Compound  Space group  Functional  Result
monoclinic CsAgPS₃  C2/m  r2SCAN+rVV10  electron mass (along b) 0.27 m_e; electron mass (at 5° from c) 0.41 m_e; electron mass (at 5° from the normal to the bc plane) 4.5 m_e
orthorhombic Ba₂NbO₃N  Cmcm  r²SCAN  electron mass (along c) 0.17 m_e; electron mass (along b) 0.30 m_e
trigonal potassium terbium mercury bromide (KTbHgBr₆)  P3̄1c  r2SCAN+rVV10  electron mass (in the ab plane) 0.80 m_e; electron mass (along c) 4.8 m_e
trigonal potassium bismuth tin iodide (KBiSnI₆)  P312  r2SCAN+rVV10  electron mass (in the ab plane) 0.97 m_e; electron mass (along c) 1.1 m_e
MnZrBr6  P-31c  r2SCAN+U+rVV10  electron mass (in the ab plane) 3.3 m_e; electron mass (along c) 24 m_e
CaTc2O8  P-3m1  r2SCAN+rVV10  electron mass (in the ab plane) 2.0 m_e; electron mass (along c) 2.2 m_e
hexagonal LiTcO₄·3H₂O  P6₃mc  r2SCAN+rVV10  electron mass (in the ab plane) 32 m_e; electron mass (along c) 12 m_e
trigonal cesium rhodium lead hydride (CsRhPbH₆)  P3m1  r²SCAN  electron mass (in the ab plane) 0.57 m_e; electron mass (along c) 4.7 m_e
SrLaAuTe2Se  Cmcm  r2SCAN+rVV10  electron mass (along a) 0.31 m_e; electron mass (along b) 0.52 m_e; electron mass (along c) 0.55 m_e
monoclinic strontium copper chloride (Sr₂Cu₂Cl₇)  C2/m  r2SCAN+rVV10  electron mass (at 13° from a) 1.2 m_e; electron mass (at 13° from the normal to the ab plane) 7.5 m_e; electron mass (along b) 13 m_e
monoclinic Mg₃Si₂As₄  C2/c  r²SCAN  electron mass (along b) 0.17 m_e; electron mass (at 6° from the normal to the bc plane) 0.31 m_e; electron mass (at 6° from c) 0.36 m_e
BaH2SiP4O14  P-1  r²SCAN  electron mass (at 25° from [1−1−1]) 0.49 m_e; electron mass (at 6° from a) 0.57 m_e; electron mass (at 8° from [01−1]) 0.64 m_e
monoclinic Ti₂TeS₆  C2/m  r2SCAN+rVV10  electron mass (along b) 0.38 m_e; electron mass (at 5° from the normal to the ab plane) 1.2 m_e; electron mass (at 5° from a) 6.8 m_e
rhombohedral barium silver fluoride (BaAg₆F₁₂)  R3̄m  r²SCAN  electron mass (in the ab plane) 1.2 m_e; electron mass (along c) 41 m_e
orthorhombic barium calcium zinc sulfide (BaCa₂ZnS₄)  Cmcm  r²SCAN  electron mass (along a) 0.26 m_e; electron mass (along b) 0.58 m_e; electron mass (along c) 0.97 m_e
monoclinic rubidium zinc oxide (Rb₂Zn₂O₃)  C2/m  r²SCAN  electron mass (at 14° from the normal to the ab plane) 0.43 m_e; electron mass (across that direction) 0.30 m_e
orthorhombic ZnCl₂  -  r2SCAN+rVV10  electron mass (along c) 0.42 m_e; electron mass (along b) 0.45 m_e; electron mass (along a) 0.48 m_e
CsTlO  C2/m  r2SCAN+rVV10  electron mass (at 19° from c) 0.32 m_e; electron mass (along b) 0.45 m_e; electron mass (at 19° from the normal to the bc plane) 0.54 m_e
tetragonal LiBaNb₂O₆F  I4̄m2  r²SCAN  electron mass (in the ab plane) 0.38 m_e
C8H12Li2N2O13  P21/m  r2SCAN+rVV10  electron mass (along b) 1.3 m_e; electron mass (at 5° from the normal to the bc plane) 5.3 m_e; electron mass (at 5° from c) 13 m_e
monoclinic C₁₂H₈Br₂N₂O₂  P2₁/c  r2SCAN+rVV10  electron mass (along b) 4.8 m_e
tetragonal cesium barium neptunium oxide (CsBaNpO₄)  I4mm  r²SCAN  electron mass (in the ab plane) 2.9 m_e
monoclinic NH₄NiGa₂(PO₄)₃·2H₂O  C2/c  r2SCAN+U  electron mass (at 3° from [10−1]) 35 m_e
Cs2GdTbTe4  P-3m1  r2SCAN+rVV10  electron mass (in the ab plane) 0.50 m_e; electron mass (along c) 0.62 m_e